DFT results

## UTcNi2 (space group P4/mmm)
r²SCAN results
electronic DOS at the Fermi energy: 0.89 per eV per atom

## Ca3Zn9Ge2 (space group Immm)
r²SCAN results
electronic DOS at the Fermi energy: 0.37 per eV per atom

## Cu2AsSe3 (space group Fdd2)
r²SCAN results
electronic DOS at the Fermi energy: 0.61 per eV per atom

## MgIn12Ga6 (space group R-3)
r²SCAN results
electronic DOS at the Fermi energy: 0.44 per eV per atom

## Sr4Se3 (space group R-3m)
r2SCAN+rVV10 results
electronic DOS at the Fermi energy: 0.20 per eV per atom

## MgPdIn2 (space group Cmcm)
r²SCAN results
electronic DOS at the Fermi energy: 0.29 per eV per atom

## Y3ZnSi2 (space group Pnma)
r²SCAN results
electronic DOS at the Fermi energy: 0.44 per eV per atom

## LaRh2Bi (space group Pnma)
r²SCAN results
electronic DOS at the Fermi energy: 0.80 per eV per atom

## ZnIn14Ga (space group Cmmm)
r²SCAN results
electronic DOS at the Fermi energy: 0.44 per eV per atom

## BaAsN (space group C2/m)
r2SCAN+rVV10 results
electronic DOS at the Fermi energy: 0.49 per eV per atom

## V3P2 (space group P4/m)
r²SCAN results
electronic DOS at the Fermi energy: 0.43 per eV per atom

## Ta4W3Al (space group Pmmm)
r²SCAN results
electronic DOS at the Fermi energy: 0.49 per eV per atom